DFT results

PbSb2O6-type O6Sb2Sr, at 600 K by r2SCAN => κ_lat 5.0 W/m-K, isotopically pure lattice thermal conductivity 5.0 W/m-K, phonon thermal conductivity for a grain size of 100 nm 4.0 W/m-K, lattice thermal diffusivity αL 1.9 mm²/s, CV per unit volume 2.62 MJ/(m³ K), heat-capacity-weighted relative anharmonic linewidth (% of phonon frequency) 2.2
tetragonal O2Pr2Te (space group I4/mmm), Vac_Te by r2SCAN with HSE06 band edges (remark: further charges may be stable; 4f levels left out) => (2+/1+) defect level above the top of the valence band 1.65 eV, (2+/1+) defect level below the bottom of the conduction band 0.71 eV, (1+/0) defect level above the top of the valence band 2.11 eV, (1+/0) defect level below the bottom of the conduction band 0.26 eV
CuZnGaSe3 (space group Cm), holes by r2SCAN with spin–orbit coupling (remark: The undoped crystal's own electrons and holes change the coefficient by 10 μV/K or more up to 10¹⁸ per cm³ at 600 K and up to 10¹⁹ at 900 K, and the second set's often at heavier doping and lower temperature too. Those values, of which some even have their sign reversed, hang on the gap, and on giving electrons and holes the same relaxation time. r2SCAN usually makes a gap too narrow. HSE06 gives these bands a gap of 1.17 eV) => thermopower at 900 K for a doping level of 1e+18 cm⁻³ -123 uV/K, thermopower at 900 K for a doping level of 1e+19 cm⁻³ 252 uV/K, thermopower at 900 K for a doping level of 1e+20 cm⁻³ 271 uV/K, thermopower at 900 K for a doping level of 1e+21 cm⁻³ 99 uV/K
B3 AlSb(110) grown on chalcopyrite CuAlTe2(110), lattice match 2 by HSE06 (remark: this method missed its lab check) => VBO (film − the substrate) 0.33 eV, CBO (film − the substrate) -0.22 eV
tetragonal C3Ni5Y2 (space group P4/mbm) by r2SCAN => orbital-resolved DOS at EF for Y 4d (eV⁻¹ per Y atom) 0.21, orbital-resolved DOS at EF for Ni 3d (eV⁻¹ per Ni atom) 0.33, orbital-resolved DOS at EF for C 2p (eV⁻¹ per C atom) 0.16
tetragonal AuCo2Sn (space group P4/mmm), +2% biaxial strain in the (100) plane by PBEsol+DMFT => largest lasting magnetic moment of any d shell in the paramagnetic regime 0.702 μB, largest instantaneous d-shell magnetic moment 1.523 μB, quasiparticle mass enhancement factor m*/mb 2.167
AgGa3As2Se2 (space group P-4m2) by r2SCAN => bulk modulus 64 GPa
hexagonal O3OsRa (space group P6_3/mmc) by r2SCAN => avg. Bader charge (Ra) 1.66 e, avg. Bader charge (Os) 1.86 e, avg. Bader charge (O) -1.17 e
trigonal AsCaIrO6 (space group P-31c) by r2SCAN => principal EFG component Vzz at the Ca site -1.50 ×10²¹ V/m², Ca quadrupolar asymmetry parameter ηQ 0.00, modulus of the calcium nuclear quadrupole coupling e²Qq/h 1.48 MHz, Ca NQR frequency ν_NQR (highest line) 0.318 MHz, principal EFG component Vzz at the As site 2.83 ×10²¹ V/m², As quadrupolar asymmetry parameter ηQ 0.00
SrCuIn3 (space group I4mm), Ba substituting for Sr, 1 in 5 by PET-OMat-S (machine-learned potential) => energy of substitution -0.09 eV
(311)-oriented orthorhombic O6Pt2Ti surface (space group Pbcn) by r2SCAN+U => surface energy γ 1.66 J/m^2
orthorhombic B6NP5 (space group Pmm2), -3% biaxial strain in the (001) plane by PBEsol => energy at which optical absorption first reaches 10 per micrometre 3.398 eV, R(589 nm) 28.94 %, optical constant n at 589 nm 3.328, optical extinction coefficient at a wavelength of 589 nm 0.046, optical constant n at 193 nm 3.474, optical extinction coefficient at a wavelength of 193 nm 3.477
monoclinic C7F5N2S2 (space group C2/c) by r2SCAN+rVV10 => ρ 2.18 g/cm3, E_hull (compound itself excluded from the hull) 347 meV per atom, atomization energy per atom 5.09 eV/atom
orthorhombic Cl5K2NORu (space group Pnma) by r2SCAN => E_hull 0.0 meV per atom, atomization energy per atom 3.56 eV/atom, ρ 2.68 g/cm3
NH4LiPO3F (space group P21/c), electrons by HSE06 with spin–orbit coupling => max. power factor/τ (T = 300 K) 3.0 ×10¹⁰ W/(m K² s), max. power factor/τ (T = 600 K) 8.5 ×10¹⁰ W/(m K² s), max. power factor/τ (T = 900 K) 15 ×10¹⁰ W/(m K² s)
rhombohedral ordered ZnSe0.8S0.2 (space group R3m) by r2SCAN => elastic constant C11 117 GPa, elastic constant C12 46.7 GPa, elastic constant C13 39.2 GPa, elastic constant C33 126 GPa, elastic constant C44 26.9 GPa, elastic constant C14 -11.1 GPa